Computed values

r²SCAN+rVV10 gives Cs2YbBr4 [I4/mmm] a hole effective mass mh* in the (001) plane of 45 mₑ.
r²SCAN gives HfZr₃Rh₄ [P4/mmm] a ΔEf of -0.82 eV per atom.
r²SCAN+U predicts that Ca₂NiPoO₆ [P2₁/c] has an electron effective mass m* of 0.75 mₑ.
r²SCAN+rVV10 gives Ac₂AgUS₆ [R3] a net magnetic moment μ of 0.00 μB/atom.
r²SCAN+U+rVV10 predicts that cobalt bloom (Co₃(AsO₄)₂·8H₂O) has a mean atoms-in-molecules (AIM) basin volume for Co of 9.2 Å³, a mean atoms-in-molecules (AIM) basin volume for H of 1.7 Å³, a mean atoms-in-molecules (AIM) basin volume for As of 7.5 Å³ and a mean atoms-in-molecules (AIM) basin volume for O of 14.7 Å³.
r²SCAN predicts that PrGaTeO₆ [P3̄1c] has a ΔEf of -2.20 eV per atom.
r²SCAN predicts that Li₇NpO₆ [R3] has an in-plane (ab) electron effective mass of 31 mₑ and an electron effective mass me* along the c direction of 23 mₑ.
r²SCAN gives Mn₃Rh₄Cu [Pmmm] a net magnetic moment μ of 0.00 μB/atom.
r²SCAN+rVV10 gives Mg2In2SeS4 [P-3m1] a root-mean-square displacement of Mg along one axis at 0 K of 0.062 angstrom, a root-mean-square displacement of In along one axis at 0 K of 0.042 angstrom, a root-mean-square displacement of Se along one axis at 0 K of 0.044 angstrom and a root-mean-square displacement of S along one axis at 0 K of 0.054 angstrom.
r²SCAN, against HSE06's band edges predicts that Se in an interstitial position in B-niobium(V) oxide [C2/c] has an acceptor ionization energy of 3.78 eV and an ionisation energy of the defect's deepest level with respect to the closer band edge of 1.80 eV.
r²SCAN predicts that SrCuC [C2/m] has a density of 4.40 g/cm^3, an energy relative to competing phases of 94 meV per atom, an E_coh of 4.46 eV per atom and an electronic DOS g(EF) of 0.41 per eV per atom.
SOGGA gives Cd₂Zn₃Te₅ [I4̄m2] a lowest zone-centre optic mode frequency (negative when imaginary) of 25.23 cm^-1.
HSE06 gives S on the Cl site in Sr₂(CN₂)Cl₂ [C2/m] a (+/0) donor level above the valence band of 0.57 eV, a (+/0) donor level below the conduction band of 4.89 eV, a (0/-) acceptor level above the valence band of 1.31 eV and a (0/-) acceptor level below the conduction band of 4.15 eV.
r²SCAN+D3(BJ) predicts that 3R-tungsten disulphide (+4.5% shear strain between [1-100] and [11-20]) has a computed lowest direct band-gap energy E_dir of 1.954 eV. In experiments on unstrained WS2 (3R, R3m), the smallest direct gap is 2.06 eV (77 K, A exciton transition energy, exciton binding not added).
DD-r²SCANH predicts that C₆H₆N₂O₅ [P2₁/c] (at 2 GPa) has a computed Eg of 5.97 eV.
PBEsol predicts that CsCoS₂ [R3m] has an elastic constant C13 of 34.87 GPa, an elastic constant C33 of 127.1 GPa, an elastic constant C44 of 33.63 GPa, a ν_VRH of 0.257, an isotropic aggregate VP of 4.896 km/s and a speed of sound (shear waves, polycrystal) of 2.799 km/s.
r²SCAN+rVV10 gives PtIrTe3 [R-3m] a worst-axis ρ0λ of 34.0 ×10⁻¹⁶ Ω m².
PBEsol gives La₂GaTe [Cmcm] (remark: without LO-TO splitting) a top zone-centre optical mode of 161 cm^-1.
r²SCAN+rVV10 predicts that In₄Bi₃ [R3̄] (remark: metallic, and in good metals electrons carry most of the heat) has a Pugh's ratio B/G of 5.15, a longitudinal speed of sound of 2.48 km/s, a sound velocity vT (shear mode) of 0.97 km/s, a mean sound velocity vm of 1.10 km/s, a Debye characteristic temperature of 106 K and a minimum lattice thermal conductivity of 0.26 W/m-K.
PBEsol predicts that PbMoSe₄ [I4₁/a] has a Hill shear modulus of 8.25 GPa, a VRH Young's modulus of 23.07 GPa, an elastic constant C11 of 59.93 GPa, an elastic constant C12 of 35.26 GPa, an elastic constant C13 of 30.75 GPa and an elastic constant C33 of 38.39 GPa.
r²SCAN+U gives TlCr(SO4)2 [P-3] a S 3p orbital occupancy per atom of 1.2, a band center ε_3p − E_VBM of occupied S states of -6.73 eV, an O 2p orbital occupancy per atom of 4.9 and a band center ε_2p − E_VBM of occupied O states of -3.47 eV.
r²SCAN predicts that Ba2RhCu [Amm2] has a Ba 5p orbital occupancy per atom of 6.0, a normalized first moment of the occupied Ba 5p projected density of states about EF of -13.99 eV, a Rh 4d orbital occupancy per atom of 9.0, a normalized first moment of the occupied Rh 4d projected density of states about EF of -1.65 eV, a Cu 3d orbital occupancy per atom of 9.8 and a normalized first moment of the occupied Cu 3d projected density of states about EF of -2.86 eV.
r²SCAN gives MgBe₂Al₂N₄ [P3̄m1] a shear modulus of elasticity of 143 GPa and a Young's modulus of elasticity of 345 GPa.
HSE06 gives C₂H₃InO₅ [I4̄2d] a computed Eg of 6.31 eV.
r²SCAN predicts that SrScGa₂Al₂ [P3̄m1] has a Sc 3d orbital occupancy per atom of 1.9, a normalized first moment of the occupied Sc 3d projected density of states about EF of -2.11 eV, a Ga 4s orbital occupancy per atom of 1.1, a normalized first moment of the occupied Ga 4s projected density of states about EF of -7.17 eV, a Ga 4p orbital occupancy per atom of 2.6 and a normalized first moment of the occupied Ga 4p projected density of states about EF of -2.90 eV.
r²SCAN predicts that Ca2PdAg [P4/mmm] has a mean atoms-in-molecules (AIM) basin volume for Ca of 14.3 Å³, a mean atoms-in-molecules (AIM) basin volume for Pd of 31.6 Å³ and a mean atoms-in-molecules (AIM) basin volume for Ag of 32.8 Å³.
MS2 predicts that Cd₂MnI₆ [P3̄1m] (remark: doubtful: it includes the strain energy of another functional's geometry) has a ΔEf of -0.69 eV per atom.
r²SCAN gives Sc₅ZrZn₄ [P4/mmm] a superconducting gap parameter Δ of 0.17 meV, a superconducting gap spread of 100 %, a superconducting London penetration depth of 71 nm, a coherence length of 260 nm, a Sommerfeld constant γ including the electron-phonon factor (1 + λ) of 29 mJ/(K² mol of formula units) and a Fermi-level density of states g(EF) summed over spin of 0.81 per eV per atom.
r²SCAN+U gives Mg₃CoO₄ [Pm3̄m] an atomic volume of 9.4 Å³/atom.
r²SCAN gives CaMg2Au4 [I4/mmm] a SC transition temperature (mu star = 0.10) of 0.00 K and a SC transition temperature (mu star = 0.16) of 0.00 K.
HSE06 gives Pb6(BAs4O16)(AsO4) [P-4] a computed minimum direct band gap of 4.54 eV, a computed energy gap including spin-orbit interaction of 4.20 eV and a computed minimum vertical band gap in the presence of SOC of 4.28 eV.
r²SCAN predicts that SrCu₄P₃ [P4/mmm] has a ΔEf of -0.46 eV per atom.